Simulation summary

Within r2SCAN+rVV10, Au2BiCs4P (space group Amm2) is found to have a cell volume V (16 atoms) of 611.4 Å³.

Bi6SSb4Se (space group C2/m) was studied in SOGGA, where its unit cell volume equals 695.5 Å³ and its number of formula units Z equals 2.

Within DFT (r2SCAN), Cu3Ge (space group Fm-3m) is found to have a unit cell volume of 199.2 Å³ and a number of formula units Z of 4.

AgDyTe2 (space group P-421m) was studied in r2SCAN+rVV10, where its unit cell volume (8 atoms) equals 232.2 Å³.

Within DFT (LDA), zinc-blende CdS (space group F-43m) is found to have a volume of the unit cell (8 atoms) of 192.6 Å³ and a volume per atom of 24.08 Å³.

AlRu (space group Cmme) was studied in DFT (r2SCAN), where its unit cell volume (Z = 8) equals 219.8 Å³ and its volume per atom equals 13.74 Å³.

Within r2SCAN0, L21 GaMn2V is found to have a unit cell volume (16 atoms) of 244.3 Å³ and a volume per atom of 15.27 Å³.

Within DFT (r2SCAN), CoLa2NiSi4 (space group Amm2) is found to have a unit cell volume of 287.5 Å³ and a number of formula units Z of 2.

BeSeTeZn (space group Ima2) was studied in r2SCAN+D3(BJ), where its cell volume equals 712.2 Å³ and its number of atoms in the cell equals 32.

Within r2SCAN+rVV10, Bi2S5Sn (space group C2/m) is found to have a conventional cell volume of 780.8 Å³, a number of formula units Z of 4 and a volume per atom of 24.40 Å³.

Within DFT (r2SCAN), Ag2Ba2Sn (space group Immm) is found to have a unit cell volume (Z = 2) of 310.6 Å³.

Within PET-OMat-S+D3(BJ) (machine-learned potential), BeBr3K (space group Cmc21) (remark: doubtful: it relaxed to a cell whose proportions differ from the given one's by over 8%) is found to have a cell volume (Z = 4) of 576.9 Å³.

CrO2Zn (space group R-3m) was studied in DFT (PBEsol), where its cell volume V (hexagonal axes) equals 134.7 Å³, its number of formula units Z equals 3 and its volume per atom equals 11.22 Å³.

Within PET-OMAD-S (machine-learned potential), AlAs is found to have a unit cell volume (8 atoms) of 183.2 Å³.

Within DFT (LDA), CaScCu2Ge2 (space group P-3m1) is found to have a unit cell volume (Z = 1) of 103.2 Å³.

PtS2 (space group Pnnm) was studied in DFT (PBEsol), where its cell volume (6 atoms) equals 105.1 Å³.